{"formula": "Ti-Nb-Co compound Ti2NbCo3", "sg": "Amm2, No. 38", "case": "under 2.5 GPa", "xc": "PBEsol", "density of states N(E) averaged over approximately E_F ± 0.2 eV [states/eV per atom]": 1.323, "DOS spin polarization near E_F [%]": -26.72, "highest spin moment of any atom [μB]": 1.065}
{"formula": "V-Cr compound V3Cr5", "sg": "P4/mmm, No. 123", "xc": "LDA", "density of states N(E) averaged over approximately E_F ± 0.2 eV [states/eV per atom]": 0.613}